When Pd1 Pt4 V5 (P4/mmm) is calculated with r2SCAN, the cell volume V is 142.1 Å³ and the number of atoms in the cell is 10.
We ran r2SCAN on As4 Pd1 Rh3 Sr2 (P-4m2) and found that its cell volume V is 190.8 Å³, its number of atoms in the cell is 10 and its volume per atom is 19.08 Å³.
We ran PBEsol on C3 La2 W2 (C2/m) and found that its cell volume V is 237.0 Å³, its number of atoms in the cell is 14 and its volume per atom is 16.93 Å³.
We ran PBEsol on In (C2/m) and found that its cell volume V is 51.51 Å³ and its number of atoms in the cell is 2.